1. Rb2Ag17 (Fmmm, #69): r2SCAN+rVV10 conventional cell volume (Z = 8) 3748 Å³
2. K3SbTe3 (R3m, #160): MACE-MPA-0 (machine-learned potential) unit-cell volume (hexagonal axes) 869.3 Å³, number of atoms in the cell 21
3. VW2Mo2 (C2/m, #12): r2SCAN meta-GGA unit cell volume (10 atoms) 152.6 Å³, volume per atom 15.26 Å³
4. Ba4SrCa3Bi4 (I-42m): HSE06 hybrid DFT unit cell volume 977.3 Å³, number of atoms in the cell 24